Calculated properties

| Formula | Symmetry | Method | Result |
|---|---|---|---|
| orthorhombic ytterbium manganite | - | r²SCAN+U | unit cell volume (20 atoms) 219.0 Å³ |
| Pb₂B₂O₅ | C2/c, No. 15 | r2SCAN meta-GGA | unit cell volume (36 atoms) 533.5 Å³ |